First-principles data

Co2Pd (Pnma, No. 62) was studied in r2SCAN, where its volume of the conventional unit cell equals 148.7 Å³ and its number of atoms in the cell equals 12.
Mg4Sb2O (I4/mmm, No. 139) was studied in TPSS, where its unit cell volume equals 273.8 Å³ and its number of formula units Z equals 2.